Formula & Space group & Functional & Result \\
\hline
tetragonal ordered HgSn₀.₅Ge₀.₅P₂ & I4̄, no. 82 & SevenNet-0 (machine-learned potential) & unit cell volume 396.3 Å³; number of atoms in the cell 16; volume per atom 24.77 Å³ \\
ordered Hf₀.₅Zr₀.₅O₂ & P2₁/m, no. 11 & PET-MAD-S 1.6 (machine-learned potential) & unit-cell volume (12 atoms) 134.4 Å³; volume per atom 11.20 Å³ \\
trigonal Sr₄AlGa₃Si₄H₄ & P3m1, no. 156 & r²SCAN & volume of the conventional unit cell 301.4 Å³; number of formula units Z 1; volume per atom 18.83 Å³ \\
orthorhombic MnFeSn & Pnma, no. 62 & MACE-MPA-0 (machine-learned potential) & cell volume V (12 atoms) 184.9 Å³ \\
tetragonal FeCoSn₂ & P4/mmm, no. 123 & SevenNet-0 (machine-learned potential) & volume of the unit cell (4 atoms) 61.56 Å³; volume per atom 15.39 Å³ \\
rhombohedral Hf₂C & R3̄m, no. 166 & r²SCAN & volume of the unit cell (hexagonal axes) 146.5 Å³; number of formula units Z 3 \\
Bi2TiAlO6 & P4/mmm & PBE & volume of the conventional unit cell 117.8 Å³; number of atoms in the cell 10 \\
tetragonal Mg₅Ni₂Ge & I4/mcm, no. 140 & r²SCAN & conventional cell volume 566.1 Å³; number of atoms in the cell 32 \\
rock-salt HfN & - & HSE06 & cell volume (Z = 4) 92.44 Å³; volume per atom 11.55 Å³ \\
tetragonal ordered In₀.₅Al₀.₅Sb & P4̄m2, no. 115 & LAK & unit cell volume (4 atoms) 135.8 Å³ \\
monoclinic ordered In₀.₂₅Ga₀.₇₅P & Pm, no. 6 & CHGNet 0.3.0+D3(BJ) (machine-learned potential) & cell volume 169.1 Å³; number of atoms in the cell 8 \\
T′-La2PdO4 & I4/mmm & PET-OMat-S (machine-learned potential) & cell volume V (14 atoms) 209.9 Å³ \\